DFT results

formula  symmetry  method  result
hafnium titanium telluride (HfTi2Te4)  C2/m  r2SCAN+rVV10  Hf 5d projected DOS at the Fermi level (states/eV per Hf atom) 0.57; Ti 3d projected DOS at the Fermi level (states/eV per Ti atom) 0.91; Te 5s projected DOS at the Fermi level (states/eV per Te atom) 0.006; Te 5p projected DOS at the Fermi level (states/eV per Te atom) 0.061
La3CSe2  C2/c  r2SCAN+rVV10  La 5d projected DOS at the Fermi level (states/eV per La atom) 0.51; La 4f projected DOS at the Fermi level (states/eV per La atom) 0.076; C 2p projected DOS at the Fermi level (states/eV per C atom) 0.13; Se 4p projected DOS at the Fermi level (states/eV per Se atom) 0.050
LaRuPd2Ga4  R-3m  r2SCAN  La 5d projected DOS at the Fermi level (states/eV per La atom) 0.56; La 4f projected DOS at the Fermi level (states/eV per La atom) 0.16; Ru 4d projected DOS at the Fermi level (states/eV per Ru atom) 0.78; Pd 4d projected DOS at the Fermi level (states/eV per Pd atom) 0.23; Ga 4s projected DOS at the Fermi level (states/eV per Ga atom) 0.042; Ga 4p projected DOS at the Fermi level (states/eV per Ga atom) 0.27
SrMg2Zn2Sn2  R-3m  r2SCAN  Sr 4d projected DOS at the Fermi level (states/eV per Sr atom) 0.33; Zn 3d projected DOS at the Fermi level (states/eV per Zn atom) 0.005; Sn 5s projected DOS at the Fermi level (states/eV per Sn atom) 0.010; Sn 5p projected DOS at the Fermi level (states/eV per Sn atom) 0.15
CaLa2Cu9 intermetallic  R-3m  r2SCAN  Ca 3d projected DOS at the Fermi level (states/eV per Ca atom) 0.34; La 5d projected DOS at the Fermi level (states/eV per La atom) 0.97; La 4f projected DOS at the Fermi level (states/eV per La atom) 0.13; Cu 3d projected DOS at the Fermi level (states/eV per Cu atom) 0.075
Hf4CuC3  P63/mmc  r2SCAN  Hf 5d projected DOS at the Fermi level (states/eV per Hf atom) 0.48; Cu 3d projected DOS at the Fermi level (states/eV per Cu atom) 0.12; C 2p projected DOS at the Fermi level (states/eV per C atom) 0.12
LaPtAu11  C2/m  r2SCAN  La 5d projected DOS at the Fermi level (states/eV per La atom) 0.50; La 4f projected DOS at the Fermi level (states/eV per La atom) 0.074; Pt 5d projected DOS at the Fermi level (states/eV per Pt atom) 0.36; Au 5d projected DOS at the Fermi level (states/eV per Au atom) 0.080
yttrium platinum gallium silicide (YPt2GaSi)  P4/nmm  r2SCAN  Y 4d projected DOS at the Fermi level (states/eV per Y atom) 0.66; Pt 5d projected DOS at the Fermi level (states/eV per Pt atom) 0.36; Ga 4s projected DOS at the Fermi level (states/eV per Ga atom) 0.027; Ga 4p projected DOS at the Fermi level (states/eV per Ga atom) 0.31; Si 3p projected DOS at the Fermi level (states/eV per Si atom) 0.39
copper arsenide (Cu5As)  Cmme  r2SCAN  Cu 3d projected DOS at the Fermi level (states/eV per Cu atom) 0.089; As 4s projected DOS at the Fermi level (states/eV per As atom) 0.063; As 4p projected DOS at the Fermi level (states/eV per As atom) 0.36
Tl3Pu2SnTe6  C2/m  r2SCAN+rVV10  Tl 6s projected DOS at the Fermi level (states/eV per Tl atom) 0.016; Tl 6p projected DOS at the Fermi level (states/eV per Tl atom) 0.015; Pu 6d projected DOS at the Fermi level (states/eV per Pu atom) 0.055; Pu 5f projected DOS at the Fermi level (states/eV per Pu atom) 1.38; Sn 5s projected DOS at the Fermi level (states/eV per Sn atom) 0.070; Sn 5p projected DOS at the Fermi level (states/eV per Sn atom) 0.012
cerium cobalt arsenide (CeCo2As2)  I4/mmm  r2SCAN  Ce 5d projected DOS at the Fermi level (states/eV per Ce atom) 0.23; Ce 4f projected DOS at the Fermi level (states/eV per Ce atom) 1.57; Co 3d projected DOS at the Fermi level (states/eV per Co atom) 0.41; As 4s projected DOS at the Fermi level (states/eV per As atom) 0.019; As 4p projected DOS at the Fermi level (states/eV per As atom) 0.19
yttrium gallium germanide (Y12Ga9Ge11)  Amm2  r2SCAN  Y 4d projected DOS at the Fermi level (states/eV per Y atom) 0.42; Ga 4s projected DOS at the Fermi level (states/eV per Ga atom) 0.020; Ga 4p projected DOS at the Fermi level (states/eV per Ga atom) 0.20; Ge 4s projected DOS at the Fermi level (states/eV per Ge atom) 0.012; Ge 4p projected DOS at the Fermi level (states/eV per Ge atom) 0.14
Li2SrZn2Ge2  R-3m  r2SCAN  Sr 4d projected DOS at the Fermi level (states/eV per Sr atom) 0.42; Zn 3d projected DOS at the Fermi level (states/eV per Zn atom) 0.008; Ge 4s projected DOS at the Fermi level (states/eV per Ge atom) 0.007; Ge 4p projected DOS at the Fermi level (states/eV per Ge atom) 0.23
lanthanum iron carbide (LaFeC2)  P41  r2SCAN  La 5d projected DOS at the Fermi level (states/eV per La atom) 0.031; La 4f projected DOS at the Fermi level (states/eV per La atom) 0.008; Fe 3d projected DOS at the Fermi level (states/eV per Fe atom) 0.083; C 2p projected DOS at the Fermi level (states/eV per C atom) 0.018
TiRhIrZn intermetallic  F-43m  r2SCAN  Ti 3d projected DOS at the Fermi level (states/eV per Ti atom) 0.096; Rh 4d projected DOS at the Fermi level (states/eV per Rh atom) 0.12; Ir 5d projected DOS at the Fermi level (states/eV per Ir atom) 0.11; Zn 3d projected DOS at the Fermi level (states/eV per Zn atom) 0.002
Ba3Si2N4  Imma  r2SCAN  Ba 5d projected DOS at the Fermi level (states/eV per Ba atom) 0.57; Si 3p projected DOS at the Fermi level (states/eV per Si atom) 0.004; N 2p projected DOS at the Fermi level (states/eV per N atom) 0.022
Ca2LaZn2In2 intermetallic  R-3m  r2SCAN  Ca 3d projected DOS at the Fermi level (states/eV per Ca atom) 0.35; La 5d projected DOS at the Fermi level (states/eV per La atom) 0.91; La 4f projected DOS at the Fermi level (states/eV per La atom) 0.068; Zn 3d projected DOS at the Fermi level (states/eV per Zn atom) 0.007; In 5s projected DOS at the Fermi level (states/eV per In atom) 0.007; In 5p projected DOS at the Fermi level (states/eV per In atom) 0.22
YMg2In intermetallic  F-43m  r2SCAN  Y 4d projected DOS at the Fermi level (states/eV per Y atom) 0.56; In 5s projected DOS at the Fermi level (states/eV per In atom) 0.022; In 5p projected DOS at the Fermi level (states/eV per In atom) 0.11
Sr2RhPt3Bi4 intermetallic  P-4m2  r2SCAN+rVV10  Sr 4d projected DOS at the Fermi level (states/eV per Sr atom) 0.42; Rh 4d projected DOS at the Fermi level (states/eV per Rh atom) 1.11; Pt 5d projected DOS at the Fermi level (states/eV per Pt atom) 0.35; Bi 6s projected DOS at the Fermi level (states/eV per Bi atom) 0.060; Bi 6p projected DOS at the Fermi level (states/eV per Bi atom) 0.49
Sn3Bi intermetallic  P4/mmm  r2SCAN+rVV10  Sn 5s projected DOS at the Fermi level (states/eV per Sn atom) 0.086; Sn 5p projected DOS at the Fermi level (states/eV per Sn atom) 0.45; Bi 6s projected DOS at the Fermi level (states/eV per Bi atom) 0.040; Bi 6p projected DOS at the Fermi level (states/eV per Bi atom) 0.57
Ce3Mg2Pt3Ga intermetallic  Amm2  r2SCAN  Ce 5d projected DOS at the Fermi level (states/eV per Ce atom) 0.89; Ce 4f projected DOS at the Fermi level (states/eV per Ce atom) 2.07; Pt 5d projected DOS at the Fermi level (states/eV per Pt atom) 0.15; Ga 4s projected DOS at the Fermi level (states/eV per Ga atom) 0.044; Ga 4p projected DOS at the Fermi level (states/eV per Ga atom) 0.71
Ti3Rh2Pt2  C2/m  r2SCAN  Ti 3d projected DOS at the Fermi level (states/eV per Ti atom) 1.04; Rh 4d projected DOS at the Fermi level (states/eV per Rh atom) 0.39; Pt 5d projected DOS at the Fermi level (states/eV per Pt atom) 0.20
Sc3IrCu2 intermetallic  P-3m1  r2SCAN  Sc 3d projected DOS at the Fermi level (states/eV per Sc atom) 0.63; Ir 5d projected DOS at the Fermi level (states/eV per Ir atom) 0.20; Cu 3d projected DOS at the Fermi level (states/eV per Cu atom) 0.12
FePt5Ga2 intermetallic  Cmmm  r2SCAN  Fe 3d projected DOS at the Fermi level (states/eV per Fe atom) 0.63; Pt 5d projected DOS at the Fermi level (states/eV per Pt atom) 0.22; Ga 4s projected DOS at the Fermi level (states/eV per Ga atom) 0.041; Ga 4p projected DOS at the Fermi level (states/eV per Ga atom) 0.086